When GaCrS3 (#15) (at a temperature of 300 K) is calculated with DFT (r2SCAN), the κL ∥ a (within one 100 nm grain) is 2.3 W m-1 K-1, the single-grain lattice thermal conductivity κl (b axis, 100 nm grain) is 2.6 W m-1 K-1 and the κL along c in a single 100 nm grain is 3.9 W m-1 K-1.
When Cu6GeMoS8 (#186) (at a temperature of 600 K) is calculated with DFT (r2SCAN), the κL ∥ a (within one 100 nm grain) is 1.8 W m-1 K-1, the single-grain lattice thermal conductivity κl (b axis, 100 nm grain) is 1.8 W m-1 K-1 and the κL along c in a single 100 nm grain is 1.5 W m-1 K-1.
We ran r2SCAN+rVV10 on YI3 (R-3) (at 300 K) and found that its κL ∥ a (within one 100 nm grain) is 0.77 W m-1 K-1, its single-grain lattice thermal conductivity κl (b axis, 100 nm grain) is 0.77 W m-1 K-1 and its κL along c in a single 100 nm grain is 0.36 W m-1 K-1.
We ran r2SCAN+U on Ba2Mn2O5 (#55) (at a temperature of 300 K) and found that its κL ∥ a (within one 100 nm grain) is 3.7 W m-1 K-1, its single-grain lattice thermal conductivity κl (b axis, 100 nm grain) is 3.3 W m-1 K-1 and its κL along c in a single 100 nm grain is 5.3 W m-1 K-1.
When Sr2GaSiP (P21/m) (at 300 K) is calculated with r2SCAN+rVV10, the κL ∥ a (within one 100 nm grain) is 1.3 W m-1 K-1, the single-grain lattice thermal conductivity κl (b axis, 100 nm grain) is 3.7 W m-1 K-1 and the κL along c in a single 100 nm grain is 1.3 W m-1 K-1.
We ran DFT (r2SCAN) on Sr4N2HBr (#166) (at a temperature of 300 K) and found that its κL ∥ a (within one 100 nm grain) is 4.2 W m-1 K-1, its single-grain lattice thermal conductivity κl (b axis, 100 nm grain) is 4.2 W m-1 K-1 and its κL along c in a single 100 nm grain is 0.98 W m-1 K-1.
We ran r2SCAN+rVV10 on Sc2CF2 (#164) (at a temperature of 600 K) and found that its κL ∥ a (within one 100 nm grain) is 5.6 W m-1 K-1, its single-grain lattice thermal conductivity κl (b axis, 100 nm grain) is 5.6 W m-1 K-1 and its κL along c in a single 100 nm grain is 2.4 W m-1 K-1.
When ScNbIr2Bi2 (Pmn21) (at 300 K) is calculated with DFT (r2SCAN), the κL ∥ a (within one 100 nm grain) is 4.9 W m-1 K-1, the single-grain lattice thermal conductivity κl (b axis, 100 nm grain) is 4.1 W m-1 K-1 and the κL along c in a single 100 nm grain is 4.9 W m-1 K-1.